At the r²SCAN+U+rVV10 level, rubidium manganese bromide (RbMnBr<sub>3</sub>) in P6<sub>3</sub>/mmc, hexagonal (remark: elastically unstable) shows a C<sub>11</sub> of 37.7 GPa, a C<sub>12</sub> of 13.2 GPa, a C<sub>13</sub> of 7.5 GPa, a C<sub>33</sub> of 43.4 GPa and a C<sub>44</sub> of -1.8 GPa.
At the r²SCAN level, Ag<sub>6</sub>BaP<sub>2</sub> in P4/mmm, tetragonal shows a C<sub>11</sub> of 109 GPa, a C<sub>12</sub> of 16.1 GPa, a C<sub>13</sub> of 52.6 GPa, a C<sub>33</sub> of 75.2 GPa, a C<sub>44</sub> of 26.7 GPa and a C<sub>66</sub> of 15.7 GPa.